Computed values

According to r2SCAN meta-GGA, orthorhombic CaCu2Al5 (Immm, No. 71) has a cell volume V of 273.9 Å³ and a number of atoms in the cell of 16.

According to rev-vdW-DF2, KLaRu2O6 (Amm2) has a cell volume V (Z = 2) of 247.6 Å³.